With r²SCAN, we obtain for a single ruthenium impurity atom in RuSi16Zr15 (C2) (remark: with the Ru on Si) a solution energy E_sol of the solute of 0.25 eV, a dopant solution enthalpy ΔH_sol at the solid solubility limit of 1.25 eV, a solute misfit volume ΔV of 6.2 Å3 and an Eb (solute–vacancy) of -0.28 eV.